Calculated properties

At the PET-MAD-S 1.6 (machine-learned potential) level, TiZr2Al (space group I4/mmm, #139) shows a unit cell volume of 157.5 Å³ and a number of formula units Z of 2.

According to PBEsol, Ba3ZnCdSb4 (space group Cm, #8) has a unit cell volume of 593.0 Å³ and a number of atoms in the cell of 18.